NpO₈Pb₂Te in P2₁/c, #14 / r2SCAN / distance to the next valence band of its spin: 0.00 eV / distance to the valence top of the other spin: 0.24 eV